- UPO$_4$Cl (Cmcm): r2SCAN+U per-atom electron population of the occupied U(6d) states 1.4, band center ε_6d − E$_{VBM}$ of occupied U states -4.85 eV, per-atom electron population of the occupied U(5f) states 2.6, band center ε_5f − E$_{VBM}$ of occupied U states -0.97 eV, per-atom electron population of the occupied P(3p) states 1.0, band center ε_3p − E$_{VBM}$ of occupied P states -6.62 eV
- ZnKSbS$_3$ (P2$_1$/m): r2SCAN+rVV10 per-atom electron population of the occupied Sb(5p) states 2.3, per-atom electron population of the occupied S(3p) states 4.9, band center ε_3p − E$_{VBM}$ of occupied S states -2.16 eV
- AgGe$_3$Te$_4$ (Pm): r2SCAN+rVV10 per-atom electron population of the occupied Ag(4d) states 9.8, band center ε_4d − E$_F$ of occupied Ag states -4.36 eV, per-atom electron population of the occupied Ge(4s) states 1.8, band center ε_4s − E$_F$ of occupied Ge states -7.55 eV, per-atom electron population of the occupied Ge(4p) states 2.3, per-atom electron population of the occupied Te(5s) states 1.8
- TiBa$_3$P$_3$ (Cmce): r2SCAN+rVV10 per-atom electron population of the occupied Ba(5p) states 6.0, band center ε_5p − E$_F$ of occupied Ba states -14.37 eV, per-atom electron population of the occupied Ti(3d) states 2.9, band center ε_3d − E$_F$ of occupied Ti states -2.66 eV, per-atom electron population of the occupied P(3p) states 4.6, band center ε_3p − E$_F$ of occupied P states -2.77 eV
- Ga$_2$GeBi (I-42d): r2SCAN+rVV10 per-atom electron population of the occupied Ga(4s) states 1.1, band center ε_4s − E$_F$ of occupied Ga states -6.08 eV, per-atom electron population of the occupied Ga(4p) states 1.9, per-atom electron population of the occupied Ge(4s) states 1.3, band center ε_4s − E$_F$ of occupied Ge states -8.34 eV, per-atom electron population of the occupied Ge(4p) states 2.8
- MnLaGe$_2$ (Cmcm): DFT (r2SCAN) per-atom electron population of the occupied La(5d) states 2.2, band center ε_5d − E$_F$ of occupied La states -2.59 eV, per-atom electron population of the occupied La(4f) states 0.2, band center ε_4f − E$_F$ of occupied La states -1.62 eV, per-atom electron population of the occupied Mn(3d) states 5.6, band center ε_3d − E$_F$ of occupied Mn states -3.25 eV
- Ba2Ag4In3Ga (P-4m2): DFT (r2SCAN) per-atom electron population of the occupied Ba(5p) states 6.0, band center ε_5p − E$_F$ of occupied Ba states -13.76 eV, per-atom electron population of the occupied Ag(4d) states 9.8, band center ε_4d − E$_F$ of occupied Ag states -4.99 eV, per-atom electron population of the occupied In(5s) states 1.5, band center ε_5s − E$_F$ of occupied In states -5.39 eV
- Ga$_3$RhTi$_{12}$ (P4/mmm): DFT (r2SCAN) per-atom electron population of the occupied Ti(3d) states 2.9, band center ε_3d − E$_F$ of occupied Ti states -1.35 eV, per-atom electron population of the occupied Rh(4d) states 8.3, band center ε_4d − E$_F$ of occupied Rh states -2.81 eV, per-atom electron population of the occupied Ga(4s) states 1.2, band center ε_4s − E$_F$ of occupied Ga states -7.03 eV
- Sc4MgGe4 (Pnma): DFT (r2SCAN) per-atom electron population of the occupied Sc(3d) states 1.9, band center ε_3d − E$_F$ of occupied Sc states -2.03 eV, per-atom electron population of the occupied Ge(4s) states 1.4, band center ε_4s − E$_F$ of occupied Ge states -8.99 eV, per-atom electron population of the occupied Ge(4p) states 3.4, band center ε_4p − E$_F$ of occupied Ge states -2.88 eV
- Ga$_2$AgCsBr$_8$ (P-3): r2SCAN+rVV10 per-atom electron population of the occupied Ga(4p) states 1.6, per-atom electron population of the occupied Br(4p) states 5.4, band center ε_4p − E$_{VBM}$ of occupied Br states -1.97 eV
- Y2ScPt3Si4 (P-4m2): DFT (r2SCAN) per-atom electron population of the occupied Si(3p) states 3.0, band center ε_3p − E$_F$ of occupied Si states -3.72 eV
- Ga$_2$ZnPd$_2$MgLi$_2$ (P-4m2): DFT (r2SCAN) per-atom electron population of the occupied Ga(4p) states 2.9, band center ε_4p − E$_F$ of occupied Ga states -2.79 eV
- Pb$_2$Zn$_2$K$_3$Rb (Pm): DFT (r2SCAN) per-atom electron population of the occupied Pb(6s) states 1.8, band center ε_6s − E$_{VBM}$ of occupied Pb states -8.17 eV, per-atom electron population of the occupied Pb(6p) states 4.0, band center ε_6p − E$_{VBM}$ of occupied Pb states -1.18 eV
- La2IrSi2 (C2/m): DFT (r2SCAN) per-atom electron population of the occupied Si(3p) states 2.9, band center ε_3p − E$_F$ of occupied Si states -2.65 eV
- Au$_2$PdGe$_4$ (P2/m): DFT (r2SCAN) per-atom electron population of the occupied Pd(4d) states 9.2, band center ε_4d − E$_F$ of occupied Pd states -3.81 eV, per-atom electron population of the occupied Au(5d) states 9.6, band center ε_5d − E$_F$ of occupied Au states -5.14 eV, per-atom electron population of the occupied Ge(4s) states 1.6, band center ε_4s − E$_F$ of occupied Ge states -8.22 eV
- Sc$_2$UCa$_3$As$_6$ (C2/m): DFT (r2SCAN) per-atom electron population of the occupied U(6d) states 3.0, per-atom electron population of the occupied U(5f) states 2.8, band center ε_5f − E$_{VBM}$ of occupied U states -0.62 eV, per-atom electron population of the occupied Sc(3d) states 1.7, per-atom electron population of the occupied As(4s) states 1.6, band center ε_4s − E$_{VBM}$ of occupied As states -9.57 eV